Computed values

1. NaI3O8 (space group P-4): PBE conventional cell volume 412.8 Å³, number of formula units Z 2
2. vanadium molybdenum nitride V2MoN3 (space group R32): r²SCAN-L conventional cell volume (hexagonal axes, 18 atoms) 164.4 Å³, volume per atom 9.132 Å³
3. intermetallic NbCo2Ti (space group P4/mmm): PET-OMat-S (machine-learned potential) conventional cell volume 54.42 Å³, number of formula units Z 1
4. Mo2SeS3 (space group P3m1): HSE06+D3 conventional cell volume 102.9 Å³, number of atoms in the cell 6
5. potassium bismuth oxide K2Bi2O5 (space group P1): r2SCAN conventional cell volume (9 atoms) 175.8 Å³
6. aluminum gallium arsenide Al3Ga5As8 (space group Cm): LDA conventional cell volume 712.1 Å³, number of formula units Z 2
7. yttrium cobalt boride YCo4B4 (space group P4_2/nmc): r2SCAN conventional cell volume (18 atoms) 172.8 Å³, volume per atom 9.600 Å³
8. intermetallic Au2Tl3Ga (space group Fmm2): PET-OMAD-S (machine-learned potential) conventional cell volume (Z = 4) 544.4 Å³
9. manganese hafnium vanadium oxide MnHfV2O6 (space group P1): r²SCAN+U conventional cell volume (Z = 1) 110.5 Å³
10. ZrTi2CdC2 (space group P63/mmc): r2SCAN conventional cell volume (Z = 2) 174.2 Å³
11. GeSi3 (space group R3m): SCAN conventional cell volume (hexagonal axes) 247.9 Å³, number of formula units Z 3
12. SnO2 (space group Fd-3m): PBEsol conventional cell volume 716.8 Å³, number of formula units Z 16